DFT results

1. CaZr4O9 (C2/m, No. 12): HSE06 with spin-orbit coupling where it matters, at 300 K electron density-of-states effective mass (HSE06) 1.94 m_e
2. HgCd2ZnS4 (Pmn21), carriers: electrons: HSE06 with spin-orbit coupling where it matters, at 300 K electron density-of-states effective mass (HSE06) 0.16 m_e
3. MgZnSe2 (I-42d, No. 122): HSE06 with spin-orbit coupling where it matters, at 300 K electron density-of-states effective mass (HSE06) 0.18 m_e
4. LuInO3 (Ibca, No. 73), carriers: electrons: HSE06 with spin-orbit coupling where it matters, at 300 K electron density-of-states effective mass (HSE06) 0.32 m_e